Computed values

Compound	Space group	Method	Excess energy of the non-polar reference phase over the polar crystal [meV per atom]
La2O4	#38	DFT (r2SCAN)	184
AsS6Y3	#36	DFT (r2SCAN)	193